Crystal & Symmetry & Case & Functional & Result \\
\hline
beta-Li3TaO4 & C2/c & electrons & HSE06 + spin-orbit coupling & Seebeck coefficient at 300 K and a carrier concentration of 1e+18 cm⁻³ -611 μV K⁻¹; Seebeck coefficient at 300 K and a carrier concentration of 1e+19 cm⁻³ -414 μV K⁻¹; Seebeck coefficient at 300 K and a carrier concentration of 1e+20 cm⁻³ -236 μV K⁻¹; Seebeck coefficient at 300 K and a carrier concentration of 1e+21 cm⁻³ -114 μV K⁻¹ \\
Zr$_{6}$CoBi$_{2}$ & P-62m & - & r²SCAN & Bi 6p PDOS per atom integrated over occupied states 3.6; mean energy of the filled bismuth 6p states measured from the Fermi level -3.51 eV \\
KTl$_{5}$O$_{3}$ & P2/m & - & r²SCAN & magnetic moment per atom 0.00 Bohr magnetons per atom \\
HfZr2Ni4Bi4 & I-42m & - & r²SCAN & Hf 5d PDOS per atom integrated over occupied states 3.1; VBM-referenced center of mass of the occupied Hf 5d partial DOS -2.21 eV; Zr 4d PDOS per atom integrated over occupied states 3.2; VBM-referenced center of mass of the occupied Zr 4d partial DOS -2.22 eV; Ni 3d PDOS per atom integrated over occupied states 8.9; VBM-referenced center of mass of the occupied Ni 3d partial DOS -1.89 eV \\
Sc$_{2}$AlO & P6$_{3}$/mmc & - & GGA-PBEsol & incompressibility 114 GPa \\
BaWO4 & P21/m & - & r²SCAN & single-crystal elastic constant C44 37.3 GPa; single-crystal elastic constant C55 38.5 GPa; single-crystal elastic constant C66 87.9 GPa; single-crystal elastic constant C15 -5.8 GPa; single-crystal elastic constant C25 7.8 GPa; single-crystal elastic constant C35 -0.7 GPa \\
Rh$_{5}$Zn$_{2}$GaB$_{2}$ & P4/mbm & - & r²SCAN & absorptive part of the interband relative permittivity at 0.5 eV 62; absorptive part of the interband relative permittivity at 0.75 eV 39; absorptive part of the interband relative permittivity at 1 eV 28; absorptive part of the interband relative permittivity at 1.25 eV 20; absorptive part of the interband relative permittivity at 1.5 eV 16; absorptive part of the interband relative permittivity at 2 eV 16 \\
Pd$_{4}$Sn & I4/m & element: Pd & r2SCAN, initial state alone & site-averaged Pd 3d5/2 BE (initial-state approximation) 335.13 eV; largest initial-state Pd 3d5/2 core-level shift between any two sites 0.00 eV \\